DFT-PBEsol gives rhombohedral KNbO3 in R3m a volume of the unit cell (hexagonal axes) of 192.3 Å³ and a number of atoms in the cell of 15. DFT (LDA) predicts that SnGe2S3 in I4/mmm has a unit cell volume of 242.2 Å³ and a number of formula units Z of 2.